## C6H11NO4 in C2
r2SCAN+rVV10 shifted to the HSE06 gap results
n(589 nm, E ⊥ ab): 1.56
real part of the refractive index for E ∥ b at 589 nm: 1.59
RI at 589 nm (along a): 1.63

## Sc3GeN in Pm-3m, 6 GPa
DFT-LDA results
density of states within about 0.2 eV of the Fermi energy: 0.512 states/eV per atom

## Mg4Pd2PtAu in R-3m
r2SCAN meta-GGA results
rigidity modulus: 27.0 GPa
modulus of elasticity: 74.9 GPa
Poisson's ratio σ: 0.38
density: 9.07 g/cc
bulk modulus −V(∂P/∂V): 108 GPa
universal anisotropy index (5G_V/G_R + K_V/K_R − 6): 11

## K3MgBr6 in Cmc21
r2SCAN+rVV10 results
main component V_zz of the EFG tensor at Mg: 0.28 ×10²¹ V/m²
EFG asymmetry parameter η at the Mg site: 0.22
abs(C_Q) for Mg: 1.36 MHz
highest NQR transition frequency for Mg: 0.405 MHz

## CuPb2P3 in Imm2
DFT (PBEsol) results
volume per atom: 24 Å3/atom

## Ni-Ag-In-Bi compound Ni3AgIn2Bi in Cm
DFT (PBEsol) results
density of states within about 0.2 eV of the Fermi energy: 0.591 states/eV per atom

## NiIn2GeO6 in P1
r2SCAN+U results
volume per atom: 11 Å3/atom

## Cd2SeS in P3m1
r2SCAN meta-GGA results
net magnetization: 0.0 μ_B/atom

## Ta-Co-Ir compound Ta2Co3Ir3 in Pmmm
r2SCAN meta-GGA results
mean Bader atomic volume of tantalum: 11.8 Å³
mean Bader atomic volume of cobalt: 11.1 Å³
mean Bader atomic volume of iridium: 17.3 Å³

## Pt2SiP2Se in Pca21
r2SCAN+rVV10 results
calculated bandgap energy: 1.0 eV

## YCrW2O8 in P2/c
r2SCAN+U results
electron effective mass: 1.50 m₀

## In4As3P in P-43m, P_i, under the most favorable growth conditions for the defect
r2SCAN+rVV10 with HSE06 band edges results
formation energy (E_F = E_g/2): 2.51 eV

## CsGdS2 in R-3m
r2SCAN+rVV10 and HSE06 results
high-frequency dielectric constant ε_∞: 4.53
ionic part of the relative permittivity: 7.15
optical index n: 2.13
optical anisotropy Δn: 0.131
reflectance R (hν < E_g): 0.130
electronic polarisability: 15.1 Å³ per formula unit

## 2H-MoS2 in P63/mmc, Cl on S's site next to Nb on Mo's site
r2SCAN meta-GGA results
E_b for Cl_S^{•} + Nb_Mo′ → (Cl_S–Nb_Mo)^{×} (energy released on pairing): 0.68 eV
E_b for Cl_S^{×} + Nb_Mo′ → (Cl_S–Nb_Mo)′ (energy released on pairing): 0.25 eV

## CsPbAsCl6 in P312
r2SCAN+rVV10 results
volume per atom: 36 Å3/atom

## LaPtSbO6 in P312
HSE06 hybrid DFT results
calculated bandgap energy: 4.2 eV

## MoPd5Pt2 in Pbam
r2SCAN meta-GGA results
real relative permittivity (n² − k²) at 633 nm: -22
dielectric loss factor ε″ at 633 nm wavelength: 36

## L12 VPd3, under biaxial strain of +1% in the (001) plane
AM05 results
net magnetization: 0.3 μ_B/atom

## LiCaCeCl6 in P-31c
HSE06 hybrid DFT results
largest magnitude of the magnetisation integrated over one Ce-centred atomic sphere: 0.98 Bohr magnetons

## Rb3KTl4Cl8 in R-3m
HSE06 hybrid DFT results
calculated band gap with SOC: 4.36 eV

## In4CrCl7 (indium chromium chloride) in C2/m
r2SCAN+U+rVV10 results
In 5s partial density of states at the Fermi level per eV per In atom: 0.41
In 5p partial density of states at the Fermi level per eV per In atom: 0.023
Cr 3d partial density of states at the Fermi level per eV per Cr atom: 0.25
Cl 3p partial density of states at the Fermi level per eV per Cl atom: 0.13

## Sr-Y-Sn compound SrYSn6 in P4/mmm
r2SCAN meta-GGA results
ΔH_f: -0.4 eV atom⁻¹

## Sr-Ir-Pd-Ga compound Sr2Ir3PdGa4 in P-4m2
r2SCAN meta-GGA results
interband part of Im ε(ω) at a photon energy of 0.5 eV: 62
interband part of Im ε(ω) at a photon energy of 0.75 eV: 50
interband part of Im ε(ω) at a photon energy of 1 eV: 40
interband part of Im ε(ω) at a photon energy of 1.25 eV: 31
interband part of Im ε(ω) at a photon energy of 1.5 eV: 26
interband part of Im ε(ω) at a photon energy of 2 eV: 21

## ScTe2 (scandium telluride) in P-3m1
DFT-LDA results
density: 6.08 g/cc
decomposition energy ΔE_d (compound minus competing phases): 131 meV per atom
N(E_F): 0.60 per eV per atom

## MgCd3O4 (magnesium cadmium oxide) in I4/mmm
r2SCAN meta-GGA results
volume per atom: 12 Å3/atom

## Y7In3N2 (yttrium indium nitride) in Cmmm, (001)-oriented surface, terminated by Y2In3 over Y5N2
r2SCAN meta-GGA results
electron work function: 3.2 eV

## Hf0.79Zr0.21O1.797N0.135 glass
r2SCAN+rVV10 results
remark: a learned potential made the glass
density: 8.70 g/cc

## orthorhombic Fe3B in Pnma, V_B^{×}, boron-rich environment
r2SCAN meta-GGA results
E_f: 1.8 eV

## Sc-Sn compound ScSn2 in I41/amd
r2SCAN meta-GGA results
second-order elastic constant C11: 120 GPa
second-order elastic constant C12: 67.5 GPa
second-order elastic constant C13: 40.7 GPa
second-order elastic constant C33: 94.5 GPa
second-order elastic constant C44: 38.9 GPa
second-order elastic constant C66: 61.6 GPa

## Sr6Sc2Al4O15 (strontium scandium aluminum oxide) in C2
r2SCAN meta-GGA results
calculated minimum vertical gap between the valence and conduction bands: 4.86 eV

## (Nb2O5)0.5(GeO2)0.438(Ta2O5)0.062 glass
r2SCAN+rVV10 results
remark: a learned potential made the glass
density: 4.055 g/cc
modulus of elasticity: 53.916 GPa
mean coordination of the cations: 5.082
avg. bond length: 1.900 Å
formation energy E_f: -2.557 eV atom⁻¹

## Fm-3m Cs2TeCl6(111) on P63mc ZnS(10-10) [4H polytype]
r2SCAN+rVV10 results
W_sep: 0.319 J/m2
minimum distance across the interface d_min: 2.48 Å
interfacial dipole shift: -1.67 eV